When pseudobrookite iron(III) titanate is calculated with r2SCAN+U, the G is 73 GPa and the elastic modulus is 193 GPa.

When triclinic La$_7$PtNb$_{24}$O$_{72}$ in P1 is calculated with HSE06, the calculated VBM–CBM gap is 2.44 eV.

We ran LDA on Rh$_{\mathrm{Sb}}$ (3-fold site) in monoclinic Sb$_2$AsS$_2$ in C2/m (sublattice concentration 1/12) (remark: doubtful: it includes the strain energy of another functional's geometry) and found that its substitutional energy is 0.70 eV.

When trigonal DyTaN$_2$Se in P3m1 is calculated with r²SCAN, the ρ is 9.59 g cm⁻³ and the energy relative to the most stable decomposition products is 132 meV atom⁻¹.

When hexagonal K$_2$ReH$_9$ (potassium nonahydridorhenate(VII)) in P$\bar{6}$2m is calculated with HSE06, the calculated VBM–CBM gap is 6.45 eV.

We ran r²SCAN on orthorhombic Y$_2$RhIr$_4$B$_4$ in Fmmm and found that its small-sphere absorption in water over the 400–700 nm range is 15 μm²/μm³ and its small-sphere absorption in water over the 700–1350 nm range is 4.2 μm²/μm³.

We ran r2SCAN + spin-orbit coupling on electrons in Cu2HgGeTe3S in Cm (remark: The undoped crystal's own electrons and holes change the coefficient by 10 μV/K or more up to 10¹⁹ per cm³ at 300 K, up to 10¹⁹ at 600 K and up to 10²⁰ at 900 K, and the second set's often at heavier doping and lower temperature too. Those values, of which some even have their sign reversed, hang on the overlap, and on giving electrons and holes the same relaxation time. r2SCAN can close a real gap. HSE06 gives these bands a gap of 0.27 eV) and found that its Seebeck coefficient S at T = 900 K and doping concentration 1e+18 cm⁻³ is -23 μV K⁻¹, its Seebeck coefficient S at T = 900 K and doping concentration 1e+19 cm⁻³ is -32 μV K⁻¹ and its Seebeck coefficient S at T = 900 K and doping concentration 1e+20 cm⁻³ is -92 μV K⁻¹.

We ran HSE06 on trigonal HfTi$_3$As$_2$P$_2$(11$\bar{2}$0) in P3m1 (film thickness 3.6 Å) and found that its calculated VBM–CBM gap is 0.00 eV.